Calculated properties

At the r2SCAN+rVV10 level, Cu2PSe4F [C2] shows a formation energy of -0.41 eV/atom.
According to r2SCAN+rVV10, CuZn2GaTe4 [I-42m] (at 600 K) has a lattice thermal conductivity within one 100 nm grain (a) of 3.1 W/(m K), a lattice thermal conductivity within one 100 nm grain (b) of 3.1 W/(m K) and a lattice thermal conductivity within one 100 nm grain (c) of 2.9 W/(m K).
At the TM level, MgAg2SiSe4 [I-42m] (-1.5% uniaxial strain along [001]) shows a volume of 24.7 Å³/atom.
According to r2SCAN meta-GGA, SrRhSbO6 [P312] has a field gradient Vzz (Sr) of -3.67 ×10²¹ V/m², a field gradient's asymmetry (Sr) of 0.00, a quadrupole coupling size (Sr) of 27.1 MHz, a highest NQR line (Sr) of 4.51 MHz, a field gradient Vzz (Rh) of -15.9 ×10²¹ V/m² and a field gradient's asymmetry (Rh) of 0.00.
At the r2SCAN meta-GGA level, BaAg4Se3 [Cmcm] shows a bulk modulus of 48 GPa.
At the HSE06 hybrid DFT level, a (1 0 1)-oriented Mg5La4Y surface [P4/mmm] (11.4 Å film) shows a computed band gap of 0.00 eV.
At the r2SCAN meta-GGA level, CaMg3Au [P21/m] (remark: elastically unstable) shows an elastic constant (C11) of 62.9 GPa, an elastic constant (C12) of 20.0 GPa, an elastic constant (C13) of 36.2 GPa, an elastic constant (C22) of 72.6 GPa, an elastic constant (C23) of 23.9 GPa and an elastic constant (C33) of 84.9 GPa.
At the r2SCAN meta-GGA level, Y4Ga2Sn5 [P2/m] shows an elastic constant (C11) of 133 GPa, an elastic constant (C12) of 41.8 GPa, an elastic constant (C13) of 46.4 GPa, an elastic constant (C22) of 110 GPa, an elastic constant (C23) of 34.3 GPa and an elastic constant (C33) of 132 GPa.
According to HSEsol, L12 HfIr3 (remark: without LO-TO splitting) has a highest zone-center phonon of 184 cm-1.
At the r2SCAN+rVV10 level, Cu2C4N2H4SI2 [P-1] shows an electrons per atom (filled shells, H 1s) of 0.6, a band centre from the valence band top (filled shells, H 1s) of -7.83 eV, an electrons per atom (filled shells, S 3p) of 4.4, a band centre from the valence band top (filled shells, S 3p) of -3.71 eV, an electrons per atom (filled shells, I 5p) of 5.5 and a band centre from the valence band top (filled shells, I 5p) of -2.47 eV.
According to r2SCAN meta-GGA, Mg5InSn2 [Immm] has an electrons per atom (filled shells, Sn 5p) of 3.7 and a band centre from the Fermi level (filled shells, Sn 5p) of -2.63 eV.
At the r2SCAN+rVV10 level, a (01-12)-oriented Rh2O3 surface [R-3c] shows a surface energy of 1.87 J/m2.
At the r2SCAN+rVV10 level, an Ir (111)/Sr3V2O8 (0001) stack shows a shortest distance across of 2.21 Å and an interface dipole of 3.77 eV.
According to r2SCAN meta-GGA, Ni5Cu2Zn2 [C2/m] has a resistivity times mean free path along worst axis of 14.2 ×10⁻¹⁶ Ω m² and a spin polarisation of current of 37 %.
At the r2SCAN meta-GGA level, Co2Ir [C2/m] shows a magnetisation of 1.53 T and a spin polarisation at Fermi level of -53 %.
According to r2SCAN meta-GGA, TiFeRhGa [F-43m] (at 600 K) has a frequency below which heat is carried in 100 nm grains (50%) of 125 cm-1 and a frequency below which heat is carried in 100 nm grains (90%) of 227 cm-1.
At the r2SCAN+rVV10 level, Rb2Na2PaSe4 [C2/m] shows a quadrupole coupling size (Na) of 0.607 MHz and a highest NQR line (Na) of 0.304 MHz.
According to r2SCAN meta-GGA, Sc2Mg3Al2 [Cmmm] has a volume of 21.1 Å³/atom.
According to r2SCAN+rVV10, amorphous Sb32Ge25Ga13S30 (remark: a learned potential made the glass; this method failed its lab check; its conductivities tend to be low) has a Allen-Feldman thermal conductivity at 300 K of 0.190 W/(m K) and a thermal diffusivity at 300 K of 0.128 mm²/s.
According to r2SCAN shifted to the HSE06 gap, ScVRh2Sb2 [Pmn21] has a refractive index at long wavelengths of 4.19, an electronic permittivity of 17.6, a refractive index at 589 nm of 5.41, a birefringence at long wavelengths of 0.032, a birefringence at 589 nm of 0.117 and an onset of direct absorption at 1 per μm of 1.51 eV.
At the r2SCAN meta-GGA level, La4Rh6O19 [I23] shows a site moments (Rh) of 0.65 μB.
According to r2SCAN+rVV10, a CuBS2 (103)/RuAl2 (111) stack has a work of separation of 1.49 J/m², a shortest distance across of 2.45 Å and an interface dipole of 0.13 eV.
At the HSE06 hybrid DFT level, a (0001)-oriented Ir2In3 surface [P-3m1] (11.0 Å film) (remark: doubtful: it includes the strain energy of another functional's geometry) shows a surface energy of 1.12 J/m2.
According to r2SCAN+rVV10, BiAuTe [C2/m] has a formation energy of -0.02 eV/atom.
According to HSE06 with spin–orbit coupling, conduction electrons in SrCaZnP2 [Cmc21] has a highest power factor over relaxation time (300 K) of 7.3 ×10¹⁰ W/(m K² s), a highest power factor over relaxation time (600 K) of 14 ×10¹⁰ W/(m K² s) and a highest power factor over relaxation time (900 K) of 20 ×10¹⁰ W/(m K² s).
According to r2SCAN meta-GGA, MgCoRhSi [F-43m] has a reflectance (450 nm) of 46 %, a reflectance (550 nm) of 52 %, a reflectance (633 nm) of 52 % and a reflectance (650 nm) of 53 %.
At the r2SCAN+U level, LiMoF4 [P21/c] shows an electron mass (along c) of 1.3 m_e, an electron mass (along b) of 1.8 m_e and an electron mass (normal to the bc plane) of 38 m_e.
At the r2SCAN meta-GGA level, a (0 0 1)-oriented tetragonal WSi2 surface shows a surface energy of 2.68 J/m2.
According to WC, LiK2BiBr6 [R3] (remark: doubtful) has a hole mass (harmonic mean over directions) of 2.391 m_e.
According to r2SCAN meta-GGA, a (1 0 0)-oriented Cs5AuSn4 surface [I-4] has a surface ionization energy of 2.19 eV.
At the r2SCAN meta-GGA level, Hf3NbGa2 [Cmmm] shows a mean interband ε2 from 800 to 2500 nm of 35.
At the AM05 level, rock-salt TiC [Fm-3m] (-1.5% uniaxial strain along [001]) shows a density of states within about 0.2 eV of the Fermi level of 0.148 states/eV per atom, a Drude plasma energy (mean over directions) of 3.607 eV, a Drude plasma energy (in the basal plane) of 3.616 eV, a Drude plasma energy (along c) of 3.587 eV, a resistivity times mean free path, ρλ (mean over directions) of 23.59 10⁻¹⁶ Ω m² and a resistivity times mean free path, ρλ (in the basal plane) of 23.25 10⁻¹⁶ Ω m².